Calculated properties

Q: What does DFT (PBE) give for L12 trinickel silicide (under uniaxial strain of -0.8% in the [110] direction)?
A: The mean Fermi velocity is 1.639 10⁵ m/s, the energy relative to the unstrained cell is 0.675 meV/atom and the uniaxial stress, positive in tension is -2.393 GPa.